DFT results

Crystal & Space group & Functional & Result & measured \\
\hline
LaCdB5O10 & P21/c, monoclinic & r²SCAN & shear modulus 63.8 GPa; E 168 GPa; Poisson ratio 0.31; volumetric mass density 4.62 g/cm³; K 145 GPa; universal anisotropic index 0.94 & - \\
SrGeSeO6 & P312, trigonal & r²SCAN & shear modulus 62.0 GPa; E 159 GPa; Poisson ratio 0.28; volumetric mass density 4.91 g/cm³; K 113 GPa; universal anisotropic index 1.3 & - \\
Ba4CaMn2MoO12 & R3m & r2SCAN+U & shear modulus 28 GPa; E 77 GPa & - \\
ordered SnSe0.25S0.75 & Pm, monoclinic & r2SCAN+rVV10 & shear modulus 21.2 GPa; E 52.1 GPa; Poisson ratio 0.23; volumetric mass density 5.34 g/cm³; K 30.2 GPa; universal anisotropic index 1.7 & - \\
Ta2Co3Ni2 & C2/m, monoclinic & r²SCAN & shear modulus 87.2 GPa; E 226 GPa; Poisson ratio 0.30; volumetric mass density 12.5 g/cm³; K 180 GPa; universal anisotropic index 1.7 & - \\
Ca6In5Bi & Cmmm & r²SCAN & shear modulus 21.3 GPa; E 53.6 GPa; Poisson ratio 0.26; volumetric mass density 4.92 g/cm³; K 36.9 GPa; universal anisotropic index 1.1 & - \\
Pd9Au2Bi & P4/mmm, tetragonal & r²SCAN & shear modulus 40.4 GPa; E 112 GPa; Poisson ratio 0.39; volumetric mass density 13.4 g/cm³; K 165 GPa; universal anisotropic index 1.5 & - \\
Zr3NbN4 & C2/m, monoclinic & r²SCAN & shear modulus 151 GPa; E 382 GPa & - \\
ZnMn2UO6 & R3, rhombohedral & r2SCAN+U+rVV10 & shear modulus 42 GPa; E 116 GPa & - \\
Ca2Ni3Si5 & Ibam & r²SCAN & shear modulus 62 GPa; E 159 GPa & - \\
Mg4V2O9 & P-3c1, trigonal & r²SCAN & shear modulus 71.3 GPa; E 188 GPa; Poisson ratio 0.31; volumetric mass density 3.83 g/cm³; K 169 GPa; universal anisotropic index 1.4 & - \\
GdNiGa3Ge & I4mm, tetragonal & r²SCAN & shear modulus 47 GPa; E 121 GPa & - \\
Ti3Ta3N7 & R3, rhombohedral & r²SCAN & shear modulus 173 GPa; E 429 GPa & - \\
Tl2PbBi & P4/mmm, tetragonal & r²SCAN & shear modulus 9 GPa; E 25 GPa & - \\
MgV2O2(BO3) & Pbam, orthorhombic & r2SCAN+U & shear modulus 91.1 GPa; E 233 GPa; Poisson ratio 0.28; volumetric mass density 4.14 g/cm³; K 175 GPa; universal anisotropic index 0.69 & - \\
CoAl3 & P42/mnm, tetragonal & r²SCAN & shear modulus 79.5 GPa; E 196 GPa; Poisson ratio 0.23; volumetric mass density 3.88 g/cm³; K 119 GPa; universal anisotropic index 0.52 & - \\
YMg4Zn2 & Cmmm, orthorhombic & r²SCAN & shear modulus 27.6 GPa; E 70.4 GPa; Poisson ratio 0.27; volumetric mass density 3.55 g/cm³; K 51.4 GPa; universal anisotropic index 5.4 & - \\
ordered Mg0.75Zn0.25O & Cm, monoclinic & r²SCAN & shear modulus 47.8 GPa; E 128 GPa; Poisson ratio 0.34; volumetric mass density 3.56 g/cm³; K 128 GPa; universal anisotropic index 0.16 & - \\
Pd8Ge & I4/mmm & r2SCAN+rVV10 & shear modulus 34 GPa; E 97 GPa & - \\
SmBCO (samarium barium copper oxide) & - & r²SCAN & shear modulus 64.9 GPa; E 166 GPa; Poisson ratio 0.28; volumetric mass density 6.91 g/cm³; K 122 GPa; universal anisotropic index 0.37 & - \\
VNi2Ga2 & P-3m1, trigonal & PBEsol & shear modulus 56 GPa; E 149 GPa & - \\
ilmenite NiTiO3 & R-3 & r2SCAN+U & shear modulus 92.2 GPa; E 240 GPa; Poisson ratio 0.30; volumetric mass density 5.07 g/cm³; K 199 GPa; universal anisotropic index 0.10 & density = 5 g/cm³ (hexagonal, 298 K) \\
LiSr2ReN4 & P21/m, monoclinic & r2SCAN+rVV10 & shear modulus 47 GPa; E 120 GPa & - \\
HfTaFe2 & P4/mmm, tetragonal & r²SCAN & shear modulus 77.3 GPa; E 203 GPa; Poisson ratio 0.32; volumetric mass density 13.1 g/cm³; K 185 GPa; universal anisotropic index 0.34 & - \\